DFT results

rock-salt HgTe, neutral mercury vacancy, Hg-rich chemical potentials / r²SCAN+rVV10 / E_form 1.08 eV
strontium calcium arsenide (Sr2CaAs2) in Ibam / HSE06 + SOC / intrinsic Seebeck coefficient at 900 K -431 uV/K
barium lanthanum scandium telluride (Ba3La3ScTe8) in R-3m / r²SCAN+rVV10 / Bader partial charge averaged over Ba sites 1.34 e / Bader partial charge averaged over La sites 1.66 e / Bader partial charge averaged over Sc sites 1.70 e / Bader partial charge averaged over Te sites -1.34 e
U2ZnGa3 intermetallic in P63/mmc, (21-30)-oriented surface / r2SCAN / surface energy per unit area 1.32 J/m^2
lithium mercury aluminum sulfide (Li2HgAl2S5) in C2221 / HSE06 / calculated band gap 3.31 eV
Tc2N in P63/mmc / r²SCAN+rVV10 / calculated density 10.50 g/cm^3 / energy relative to competing phases -40 meV per atom / cohesive energy Ec 6.29 eV/atom / density of states at the Fermi level 0.46 per eV per atom
TlSe-type InTe, +0.8% axial strain in the [001] direction / PBEsol / ΔE vs. the undeformed cell 0.312 meV per atom / applied uniaxial stress (σ > 0 for tension) 0.427 GPa
Ba2SrCaPt intermetallic in P4/mmm / r2SCAN / absorption cross section per unit volume of a small sphere in water from 400 to 700 nm 45 μm²/μm³ / absorption cross section per unit volume of a small sphere in water from 700 to 1350 nm 7.7 μm²/μm³
sodium chromium chloride (Na6CrCl8) in I4/mmm / r²SCAN+U / electron effective mass 5.40 mₑ
strontium indium ruthenium oxide (Sr2InRuO6) in P21/c / r2SCAN / calculated hydrostatic deformation potential of the lowest direct gap (dE/d ln V) 0.39 eV / relative change in magnetic moment per unit volumetric strain, (dM/M)/(dV/V) 0.10 / inverse volume compressibility 160 GPa
calcium magnesium selenide (CaMg5Se6) in C2/m, (100) biaxial strain, ε = +1% / PBE0 / calculated band gap 3.61 eV
C28H32Cl2MnN8O2 in P-1 / r²SCAN+rVV10 / me* at 13° from a 2.9 mₑ / effective electron mass at 14° to the b* axis 5.7 mₑ / effective mass of electrons at an angle of 10° to the normal of the ab plane 12 mₑ
Sr3Ir4Ge4 in Immm / r2SCAN / formation enthalpy -0.66 eV/atom
scandium zinc selenide (Sc6ZnSe2) in P-62m, using the Sc6ZnTe2 cell parameters / PBEsol / DOS near EF (about ±0.2 eV) 1.394 states/eV per atom
amorphous germanium-antimony-tellurium-selenium (21 at.% Ge, 10 at.% Sb, 9 at.% Te and 60 at.% Se) / r²SCAN+rVV10 (remark: a learned potential made the glass) / harmonic lattice specific heat CV at 100 K 0.204 J/(g K) / harmonic lattice specific heat CV at 150 K 0.241 J/(g K) / harmonic lattice specific heat CV at 200 K 0.259 J/(g K) / harmonic lattice specific heat CV at 250 K 0.269 J/(g K) / harmonic lattice specific heat CV at 300 K 0.275 J/(g K) / harmonic lattice specific heat CV at 400 K 0.281 J/(g K)
As1 Se3 Te1 in P21/m / HSE06 + SOC / intrinsic σ/τ at 300 K 99 ×10¹⁸ per Ω m s / intrinsic σ/τ at 600 K 97 ×10¹⁸ per Ω m s / intrinsic σ/τ at 900 K 96 ×10¹⁸ per Ω m s